LiAs (space group P4/mmm); vdW-DF; unit cell volume (Z = 1) 35.35 Å³
ordered InAs0.75Sb0.25 (space group Pmm2, no. 25); DFT (PBE); volume of the unit cell (8 atoms) 248.6 Å³; volume per atom 31.07 Å³
C1 Cu3 Se1 (space group Pmmm, no. 47); SevenNet-l3i5 (machine-learned potential); volume of the conventional unit cell (Z = 1) 70.14 Å³; volume per atom 14.03 Å³
Ag10 Al2 Ca1 (space group Immm, no. 71); r2SCAN meta-GGA; volume of the unit cell 478.9 Å³; number of atoms in the cell 26; volume per atom 18.42 Å³
Mg2Cd2Te3Se (space group C2); r2SCAN+rVV10; unit-cell volume (16 atoms) 514.1 Å³; volume per atom 32.13 Å³
KCd2Ge2As3 (space group R-3m); MACE-MPA-0 (machine-learned potential); cell volume (hexagonal axes, Z = 3) 660.7 Å³
Nb1 O4 Y1 (space group P21, no. 4); r2SCAN meta-GGA; cell volume (Z = 2) 143.8 Å³
Mn1 P1 Pt5 (space group P4/mmm, no. 123); r2SCAN meta-GGA; unit-cell volume (7 atoms) 106.0 Å³